First-principles data

- Ir₃PtP₂ (I4₁md): PBEsol formation energy -0.44 eV/atom
- Ag₅Au₇ (C2/m): r2SCAN formation energy -0.07 eV/atom